DFT results

crystal, space group, functional, remark, result
MnSe, P63/mmc, GGA-PBE, not the ground state, total spin moment 3.92 μB/formula unit
Cd1 Mg1 O8 V3, P6_3mc, PBE+U, another spin order may be lower, total magnetic moment per formula unit 3.00 μB
Co1 Cu1 Eu1 P2, I-4m2, GGA-PBEsol, another spin order may be lower, magnetic moment per formula unit 6.47 μB
Al1 Ca1 O5 Ta1, C2/c, r²SCAN, -, magnetic moment per formula unit 0.00 μB
Cd1 I1 Mn1 P1, Cm, GGA-PBEsol, -, magnetic moment 0.00 μB/formula unit
Fe4 Mg1 Rh5, P4/mmm, DFT-LDA, -, magnetic moment 16.93 μB/formula unit
Li8V5S14, P21/m, r²SCAN, -, magnetic moment per formula unit 5.00 μB
Cr1 Cu1 F6 Sr1, P-1, r2SCAN+U, the magnetic order is undecided, net moment 3.00 μB per formula unit
LaFeGa6, P4/mmm, r²SCAN, -, total spin moment per formula unit 0.00 μB
O4 Ta1 V1, P2_1/c, HSE, other calculations of this phase find no net moment, magnetic moment 2.00 μB per formula unit
Mg3 Mn2 Ni1, P4/mmm, WC, another spin order may be lower, magnetic moment 6.38 μB per formula unit
MnTi2O6, P42/mnm, HSE, -, net moment per formula unit 0.00 μB
rutile RuO2, -, GGA-PBEsol, -, net magnetic moment per formula unit 0.00 μB
Hf1 O8 Ru1 Ta1 Ti1, P-1, GGA-PBEsol, another spin order may be lower, total magnetic moment 1.00 μB per formula unit
Mg1 Ru2 Sc3, P4/mmm, r²SCAN, -, net magnetic moment per formula unit 0.00 μB
Ca3 Mo1 O5, P-1, r²SCAN, -, net moment per formula unit 0.00 μB